Compound & Symmetry & Theory & Volume of the conventional unit cell (Z = 2) [Å³] \\
\hline
Ta$_{5}$Co & C2/m & PBEsol & 196.6 \\